Calculated properties

Task: estimate the DFT-r2SCAN result for orthorhombic Cr1 Mg2 N3 (Cmc2₁).
Answer: magnetic moment 1.00 μB/formula unit

Q: What does DFT-r2SCAN give for YV5Co3 (Pmmm)?
A: The magnetic moment is 1.0 μB/formula unit.

Task: estimate the DFT-r2SCAN result for post-perovskite Fe₂O₃ (remark: other calculations of this phase find no net moment).
Answer: magnetic moment 9.90 μB/formula unit

Task: estimate the DFT-r2SCAN result for MoFe₂ Laves phase.
Answer: magnetic moment 5.36 μB/formula unit